At the DFT (r2SCAN) level, CaMo13P9 (P-6m2) shows an imaginary dielectric function ε2 (interband only) at 0.5 eV of 102, an imaginary dielectric function ε2 (interband only) at 0.75 eV of 53, an imaginary dielectric function ε2 (interband only) at 1 eV of 48, an imaginary dielectric function ε2 (interband only) at 1.25 eV of 41, an imaginary dielectric function ε2 (interband only) at 1.5 eV of 29 and an imaginary dielectric function ε2 (interband only) at 2 eV of 22.
At the SOGGA level, SnGe3 (R-3m) shows a volume of 25.4 Å3/atom.
According to DFT (r2SCAN), Rb2IrCl2Br4 (I4/mmm) (cell parameters taken from Cs2IrCl2Br4) has a density of states within about 0.2 eV of the Fermi energy of 0.677 states/eV per atom, a near-EF spin polarization of -94.56 % and a maximum local spin moment of 0.612 μ_B.
According to SCAN, Cs3Cu2I5 (Pnma) has a formation energy from the elements of -1.13 eV atom⁻¹.
According to r2SCAN+D3(BJ), ZrNiAs (Cmcm) ((001) biaxial strain, ε = -0.8%) has a volume of 16.5 Å3/atom.
At the DFT (r2SCAN) level, CeTiGe (P4/nmm) shows a principal EFG component Vzz at the Ti site of -0.37 ×10²¹ V/m², an EFG asymmetry parameter η at the Ti site of 0.00, a Ti NQCC (absolute value) of 2.21 MHz, a highest pure quadrupole resonance frequency of titanium of 0.475 MHz, a principal EFG component Vzz at the Ge site of 2.16 ×10²¹ V/m² and an EFG asymmetry parameter η at the Ge site of 0.00.
At the DFT (r2SCAN) level, the (110) facet of U2O2Cl5 (Cmmm) (top layer Cl, then UO) shows a shift of the outer Cl atoms toward the vacuum, relative to the slab midplane of 0.25 Å.
According to r2SCAN+rVV10 with HSE06 band edges, the Y2Ti2O7(110) (Fd-3m)/BaTiO3(110) (P4mm) heterojunction has a valence band discontinuity ΔEv (positive if higher in Y2Ti2O7) of -0.12 eV and a conduction band discontinuity ΔEc (positive if higher in Y2Ti2O7) of 1.10 eV.
At the DFT (r2SCAN) level, KNa5H6 (C2/m) shows an effective electron mass at 13° to the ab-plane normal of 0.33 m₀, an electron mass 13° off the a-axis of 0.60 m₀ and an electron effective mass me* along the b direction of 1.3 m₀.
At the a learned potential, quasi-harmonic to first order, on a structure that the potential relaxed and DFT didn't level, ZrReCo (Imma) shows a mean linear thermal expansivity at room temperature calculated with a machine-learned force field (MLFF) of 6.7 ppm/K, a mean αL (ML potential, 300–1000 K) of 7.0 ppm/K, a Grüneisen parameter γ at room temperature (MLIP) of 1.60, a MLIP-predicted isochoric thermal pressure coefficient at room temperature of 4.03 MPa/K, a MLIP-predicted coefficient of thermal expansion αa at room temperature of 9.3 ppm/K and an αb (300 K, MLIP) of 7.9 ppm/K.
At the r2SCAN+rVV10 level, La2ScTe2S2 (I4/mmm) shows a Sc NQCC (absolute value) of 32.2 MHz, a highest pure quadrupole resonance frequency of scandium of 6.91 MHz, a principal EFG component Vzz at the Te site of -3.76 ×10²¹ V/m², an EFG asymmetry parameter η at the Te site of 0.00, a principal EFG component Vzz at the S site of -5.21 ×10²¹ V/m² and an EFG asymmetry parameter η at the S site of 0.13.
At the DFT (r2SCAN) level, La5Ni4 (C2/m) shows a La 5d projected DOS at the Fermi level (states/eV per La atom) of 1.08, a La 4f projected DOS at the Fermi level (states/eV per La atom) of 0.10 and a Ni 3d projected DOS at the Fermi level (states/eV per Ni atom) of 0.35.